Simulation summary

According to PBEsol, SnInPt4Ba2 (P-3m1, #164) has a volume of the conventional unit cell (8 atoms) of 201.1 Å³ and a volume per atom of 25.13 Å³.
At the r²SCAN+rVV10 level, FrFe2Te3 (Cmcm) shows a volume of the conventional unit cell of 802.8 Å³ and a number of atoms in the cell of 24.
According to r2SCAN, Mn3Ni2Be20Al5 (Imm2) has a volume of the conventional unit cell (Z = 2) of 553.2 Å³.
At the r2SCAN level, ZrScN2 (P4/mmm, #123) shows a volume of the conventional unit cell (12 atoms) of 140.5 Å³.
At the PBE level, NbHfCN (P4/mmm, #123) shows a volume of the conventional unit cell of 46.12 Å³ and a number of formula units Z of 1.
At the BEEF-vdW level, Li2SiS3 (Cmc21, #36) shows a volume of the conventional unit cell (24 atoms) of 472.1 Å³.
According to r²SCAN+rVV10, BiBaKCl6 (Pc, #7) has a volume of the conventional unit cell (Z = 2) of 539.5 Å³.
According to r2SCAN, SnFeAg2Se4 (I-4, #82) has a volume of the conventional unit cell of 421.8 Å³, a number of atoms in the cell of 16 and a volume per atom of 26.36 Å³.
At the MACE-MPA-0 (machine-learned potential) level, SnCdN2 (I-42d, #122) shows a volume of the conventional unit cell (16 atoms) of 255.8 Å³.
At the PBEsol level, ZrTeF2 (Pmmn, #59) shows a volume of the conventional unit cell (8 atoms) of 122.6 Å³ and a volume per atom of 15.32 Å³.
According to PBEsol, VTl3Se3S (R3m, #160) has a volume of the conventional unit cell (hexagonal axes) of 658.0 Å³ and a number of formula units Z of 3.
At the r2SCAN level, SnIn3ZnP5 (C222, #21) shows a volume of the conventional unit cell (40 atoms) of 978.8 Å³.